Formula & Symmetry & Theory & Result \\
\hline
BiMn4O3(SeO3)3 & P1, No. 1 & r2SCAN+U & calculated density 5.71 g/cm³ \\
Pd4ZnAl3 & Im-3m, No. 229 & PBEsol & calculated density 8.49 g/cm³; D(EF) 0.33 per eV per atom \\